First-principles data

## RbVMo2O8 (P-3m1)
harmonic phonons (r²SCAN+U, with PBEsol+U's Born charges) results
lowest optical phonon at Γ (negative if imaginary) by r2SCAN+U: 24 cm⁻¹
highest phonon at Γ without the LO shift by r2SCAN+U: 961 cm⁻¹
lowest phonon among the waves that double the cell (negative if imaginary) by r2SCAN+U: -8 cm⁻¹
top of the phonon spectrum by r2SCAN+U: 974 cm⁻¹

## Ba4MnTiO8 (Cmmm)
harmonic phonons (r²SCAN+U, with PBEsol+U's Born charges) results
lowest optical phonon at Γ (negative if imaginary) by r2SCAN+U: 84 cm⁻¹
highest phonon at Γ without the LO shift by r2SCAN+U: 692 cm⁻¹
lowest phonon among the waves that double the cell (negative if imaginary) by r2SCAN+U: 47 cm⁻¹
most imaginary phonon (negative, or 0 if there is none) by r2SCAN+U: 0 cm⁻¹
top of the phonon spectrum by r2SCAN+U: 693 cm⁻¹
mean phonon frequency by r2SCAN+U: 283 cm⁻¹